DFT results

1. Nb3S2 (Pnma): r²SCAN+rVV10 net magnetic moment μ 0.00 Bohr magnetons per atom
2. RaCoO2 (Cmcm): DFT (r2SCAN) formation enthalpy -1.96 eV atom⁻¹
3. In4Al2As3Sb3 (P3m1): DFT (r2SCAN) lowest optical-branch frequency at the BZ center (negative for an imaginary mode) 25.79 cm-1, lattice thermal conductivity at 300 K, averaged over x, y and z 9.757 W/mK, lattice thermal conductivity perpendicular to the c axis at 300 K 11.48 W/mK, average κL at 300 K (isotopically pure) 9.787 W/mK
4. chlorotrifluoromethane (Cmc2_1), at 6 GPa: HSE06+D3 theoretical band gap 8.77 eV
5. MgZnO2 (R-3m): DFT (r2SCAN) V/N 9.5 Å^3/atom
6. Mn22RuB6(010) (Cm): DFT (r2SCAN) WF 4.48 eV
7. MnTiO4 (P2/c): r²SCAN+U Néel temperature 26 K, molecular-field ordering temperature 40 K, Weiss constant θ 6.7 K, energy width of the spin-wave spectrum 12 meV, maximum magnon velocity v_max 2.0 km s⁻¹, velocity of the slowest spin waves 0.83 km s⁻¹
8. TlCdFBr2 (P2_1/m), two-dimensional crystal, 1 layer: DFT (LDA) cleavage energy 0.22 J/m2
9. In3GaP4 (Amm2), +1.5% biaxial strain in the (001) plane: DFT-PBEsol conduction-band effective mass 0.05 m_0
10. perovskite strontium hafnium sulfide, substitutional Co impurity at the Hf site (Co_{Hf}), in the growth that favours it most: r²SCAN with HSE06 band edges defect formation energy of the -3 charge state for EF at the valence band edge 6.09 eV
11. Y2SnTe (I4_1/amd): r²SCAN+rVV10 resistivity–mean free path product along the worst axis 78.0 ×10⁻¹⁶ Ω m²
12. C4H4CuN3O3 (Pnma): r²SCAN+rVV10 shifted to the HSE06 gap long-wavelength index of refraction 1.97, ion-clamped dielectric constant 3.89, index of refraction n for 589 nm light 2.22, long-wavelength birefringence 0.513, birefringence at a wavelength of 589 nm 0.920, optical absorption edge at 1 μm⁻¹ (direct transitions only) 2.42 eV
13. Li4Nb3TeO12(001) (P1): DFT (r2SCAN) surface energy γ 0.60 J/m2
14. AuZn4 (I4/m): r²SCAN+rVV10 mass per unit volume 10.57 g/cc, energy relative to the most stable decomposition products 39 meV/atom, energy of cohesion 2.21 eV atom⁻¹, total DOS at the Fermi energy 0.22 per eV per atom
15. Sr2MgPt4As3 (P-4m2): DFT (r2SCAN) Fermi-level density of states g(EF) in the presence of SOC 0.48 per eV per atom
16. Sr3TeS2 (Immm): r²SCAN+rVV10 net magnetic moment μ 0.00 Bohr magnetons per atom